Computed values

[r2SCAN] GaIrHfMg (F-43m, No. 216): lowest optical phonon at the zone centre (negative if imaginary) = 136.6 cm⁻¹, mean electronic relative permittivity = 17.24, long-wavelength refractive index (mean over directions) = 4.152, birefringence (extraordinary less ordinary index) = 0.000
[r2SCAN+U] PuNiZnO6 (C2/c, No. 15): formation energy = -1.65 eV/atom
[r2SCAN] Sr5In2Al3Sn (P-6m2): elastic constant (C11) = 66.2 GPa, elastic constant (C12) = 21.9 GPa, elastic constant (C13) = 24.2 GPa, elastic constant (C33) = 64.5 GPa, elastic constant (C44) = 21.4 GPa
[r2SCAN] PuAuCd2O6 (C2/m, No. 12): effective density of valence states at 300 K = 7.1e+19 per cm³, distance to the next valence band of its spin = 0.44 eV, distance to the valence top of the other spin = 0.96 eV